We ran r2SCAN on full-Heusler Co2TiSn and found that its DOS at the Fermi level (SOC included) is 0.21 per eV per atom.
When Sr2ZnOsO6 (I4/m) is calculated with r2SCAN, the DOS at the Fermi level (SOC included) is 0.44 per eV per atom.
When CaHf2Rh3 (P4/mmm) is calculated with r2SCAN, the DOS at the Fermi level (SOC included) is 0.52 per eV per atom and the E_coh with spin-orbit coupling is 5.83 eV atom⁻¹.
When Sn4AsSe6 (No. 9) is calculated with r2SCAN+rVV10, the DOS at the Fermi level (SOC included) is 0.39 per eV per atom.